## orthorhombic Li₇Yb₂CuN₄ in Imm2
DFT-r2SCAN results
magnetisation: 0.013 T
spin polarisation at Fermi level: -76 %

## cubic ScFe₄Al in F4̄3m
DFT-r2SCAN results
magnetisation: 1.20 T
spin polarisation at Fermi level: -54 %